Simulation summary

Within DFT (r2SCAN), Pt₂RhSc [P4/mmm] is found to have a crystallographic density Dx of 14.51 g/cm³, a formation energy ΔEcp relative to the most competing phases of -21 meV per atom, a cohesive energy Ec of 6.19 eV per atom and a density of states at the Fermi level of 0.77 per eV per atom.
As measured, BaTe (Fm-3m) has a density of 5.13 g/cm³ (298 K). Within DFT (r2SCAN), rock-salt BaTe [Fm3̄m] is found to have a crystallographic density Dx of 4.99 g/cm³.
Li3P7 [R3m] was studied in DFT (r2SCAN), where its crystallographic density Dx equals 1.88 g/cm³, its formation energy ΔEcp relative to the most competing phases equals 63 meV per atom and its cohesive energy Ec equals 3.21 eV per atom.
Within DFT (r2SCAN), F₆HfNb [Fm3̄m] is found to have a crystallographic density Dx of 4.30 g/cm³, a formation energy ΔEcp relative to the most competing phases of 220 meV per atom and a cohesive energy Ec of 5.64 eV per atom.
Measurements on CdTe (F-43m) find a density of 5.86 g/cm³ (300 K). Measurements on CdTe (β, F-43m) find a cohesive energy of 2.08 eV per atom (298 K). Within r2SCAN+rVV10, CdTe [P6₄22] is found to have a crystallographic density Dx of 6.47 g/cm³, a formation energy ΔEcp relative to the most competing phases of 72 meV per atom and a cohesive energy Ec of 2.36 eV per atom.
SnIr2Se5 [P2/m] was studied in r2SCAN+rVV10, where its crystallographic density Dx equals 8.36 g/cm³, its formation energy ΔEcp relative to the most competing phases equals -23 meV per atom and its cohesive energy Ec equals 4.48 eV per atom.
C₄N₃Na [Pmmn] was studied in DFT (r2SCAN), where its crystallographic density Dx equals 1.40 g/cm³, its formation energy ΔEcp relative to the most competing phases equals 325 meV per atom and its cohesive energy Ec equals 5.60 eV per atom.
As measured, Cu2O7P2 (C2/c) has a density of 4.15 g/cm³. Within DFT (r2SCAN), beta-Cu₂O₇P₂ is found to have a crystallographic density Dx of 4.12 g/cm³, a formation energy ΔEcp relative to the most competing phases of -17 meV per atom and a cohesive energy Ec of 4.94 eV per atom.
YAs2O4Cl [Amm2] was studied in r2SCAN+rVV10, where its crystallographic density Dx equals 4.51 g/cm³, its formation energy ΔEcp relative to the most competing phases equals 94 meV per atom and its cohesive energy Ec equals 5.00 eV per atom.
Ce₂Ru₉Zn₈ [R3̄m] was studied in DFT (r2SCAN), where its crystallographic density Dx equals 9.26 g/cm³, its cohesive energy Ec equals 4.11 eV per atom and its density of states at the Fermi level equals 0.82 per eV per atom.
ScBeGe [P63/mmc] was studied in DFT (r2SCAN), where its crystallographic density Dx equals 4.50 g/cm³, its cohesive energy Ec equals 4.55 eV per atom and its density of states at the Fermi level equals 0.41 per eV per atom.
MnO₆TiU [P312] was studied in r2SCAN+U, where its crystallographic density Dx equals 6.78 g/cm³ and its formation energy ΔEcp relative to the most competing phases equals 67 meV per atom.
TlFe4S5 [C2/m] was studied in DFT (r2SCAN), where its crystallographic density Dx equals 4.03 g/cm³, its formation energy ΔEcp relative to the most competing phases equals -3 meV per atom and its cohesive energy Ec equals 4.13 eV per atom.
B₃C₂U₂ [Cmmm] was studied in DFT (r2SCAN), where its crystallographic density Dx equals 10.57 g/cm³, its formation energy ΔEcp relative to the most competing phases equals 97 meV per atom, its cohesive energy Ec equals 6.80 eV per atom and its density of states at the Fermi level equals 0.47 per eV per atom.
Within r2SCAN+U, F₄Mg₂MnO [Pnnm] is found to have a crystallographic density Dx of 3.63 g/cm³ and a formation energy ΔEcp relative to the most competing phases of 63 meV per atom.
huntite-type B₄Fe₃NdO₁₂ was studied in r2SCAN+U, where its crystallographic density Dx equals 4.45 g/cm³ and its formation energy ΔEcp relative to the most competing phases equals 15 meV per atom.